Calculated properties

According to PBEsol+DMFT, tetragonal Pd<sub>2</sub>CoCuAs<sub>2</sub> [P-4m2, No. 115] has an electronic specific-heat coefficient γ of 16.782 mJ/(mol K²).